{"formula": "Ti3Zr3C4", "sg": "P3m1", "xc": "DFT-PBEsol", "conventional cell volume [Å³]": 137.4, "number of formula units Z": 1, "volume per atom [Å³]": 13.74}
{"formula": "zinc-blende aluminium antimonide", "xc": "rSCAN", "conventional cell volume [Å³]": 236.3, "number of formula units Z": 4, "volume per atom [Å³]": 29.54}